Calculated properties

[r2SCAN] TiTa5Re10N24 in P-1, rich: N: surface formation energy of the most favourable termination of the easiest face at the N-rich extreme = 0.72 J/m²